Calculated properties

intermetallic CoNi3Cu2 [P-3m1]; HSEsol; total magnetic moment: 4.27 μB/formula unit
CsCuSe (cesium copper selenide) [Cmcm]; HSE06+D3; magnetic moment: 0.00 μB per formula unit
intermetallic ScMnNi2 [Fm-3m]; r²SCAN; total spin moment: 5.05 μB per formula unit
CsV2HS2 [P-3m1]; r2SCAN+rVV10; net moment: 0.00 μB per formula unit